First-principles data

r2SCAN+U+rVV10 shifted to the HSE06 gap run on Cs2TlCrBr6 (Fm-3m) finished: long-wavelength refractive index = 2.08, ε∞ = 4.33, refractive index n (λ = 589 nm) = 2.34, direct-transition absorption onset at α = 1 × 10⁴ cm⁻¹ = 2.55 eV, computed offset of the absorption onset above the band gap = 0.00 eV, direct-transition absorption onset at α = 10 × 10⁴ cm⁻¹ = 2.64 eV